DFT results

Formula  Symmetry  Theory  Result
Zn2Zr  P6_3/mmc, No. 194  r²SCAN  mean Bader basin volume (Zr) 15.7 Å³; mean Bader basin volume (Zn) 17.8 Å³
TlAgNa2F6  R3, No. 146  HSE06+BSE  binding energy of the lowest direct exciton 1.148 eV